Calculated properties

Q: What does r²SCAN+U give for lithium iron fluorosulphate (C2/c)?
A: The bulk modulus is 74 GPa.